r2SCAN gives Gd4Si3S12 in R3c (at 600 K) an ω at 50% κph accumulation (100 nm grains) of 41 cm-1 and an ω at 90% κph accumulation (100 nm grains) of 138 cm-1.